DFT results

crystal & symmetry & method & remark & bulk-to-shear modulus ratio & speed of sound (longitudinal) [km/s] & transverse elastic wave velocity v$_t$ [km/s] & average sound velocity [km/s] & T$_D$ [K] & minimum phonon thermal conductivity [W/(m·K)] \\
\hline
tetragonal LiAgO & I4/mmm, #139 & DFT-r2SCAN & - & 2.87 & 4.42 & 2.15 & 2.42 & 305 & 0.87 \\
orthorhombic BiIrS & Pca2$_1$, #29 & DFT-r2SCAN & - & 1.68 & 4.53 & 2.61 & 2.90 & 319 & 0.74 \\
tetragonal Ti$_3$PdZn$_4$ & P4/mmm, #123 & DFT-r2SCAN & metallic, and in good metals electrons carry most of the heat & 2.69 & 5.14 & 2.56 & 2.88 & 347 & 0.94 \\
cubic Cu$_6$CoGeS$_8$ & F$\bar{4}$3m, #216 & DFT-r2SCAN & metallic, and in good metals electrons carry most of the heat & 3.07 & 5.22 & 2.49 & 2.80 & 320 & 0.84 \\
trigonal AgNbWO$_6$ & P$\bar{3}$1c, #163 & DFT-r2SCAN & - & 3.09 & 4.20 & 2.00 & 2.25 & 283 & 0.82 \\
hexagonal Hf$_3$Co$_2$Ga$_4$ & P$\bar{6}$, #174 & DFT-r2SCAN & metallic, and in good metals electrons carry most of the heat & 1.93 & 4.79 & 2.65 & 2.96 & 352 & 0.90 \\
Sr2PdGa7 & P-4m2 & DFT-r2SCAN & metallic, and in good metals electrons carry most of the heat & 2.77 & 3.88 & 1.91 & 2.15 & 234 & 0.57 \\
rhombohedral Zn$_2$GaCr$_3$Te$_8$ & R$\bar{3}$m, #166 & r²SCAN+rVV10 & - & 2.10 & 3.94 & 2.13 & 2.38 & 238 & 0.51 \\
cubic Cs$_2$LiIr(CN)$_6$ & Fm$\bar{3}$m, #225 & DFT-r2SCAN & - & 5.41 & 3.22 & 1.24 & 1.41 & 156 & 0.44 \\
trigonal ScCu$_2$AgGa$_2$ & P$\bar{3}$m1, #164 & DFT-r2SCAN & metallic, and in good metals electrons carry most of the heat & 2.31 & 4.73 & 2.48 & 2.77 & 331 & 0.87 \\
Ag2HgSnSeS3 & Cm & r²SCAN+rVV10 & - & 4.10 & 3.37 & 1.45 & 1.63 & 166 & 0.41 \\
TaIrAu & Imm2 & DFT-r2SCAN & metallic, and in good metals electrons carry most of the heat & 2.47 & 4.42 & 2.27 & 2.54 & 299 & 0.78 \\